Calculated properties

HSE06 run on K4NiPdSe4 in C2/m finished: mean distance from the Se site to its 2 nearest neighbours = 2.429 Å